DFT results

Cr8V3O18 (chromium vanadium oxide) (P1) / DFT-HSE06 / magnetic moment: 0.00 μB/formula unit
Al(IO3)3 (P63) / DFT-r2SCAN / magnetic moment: 0.00 μB/formula unit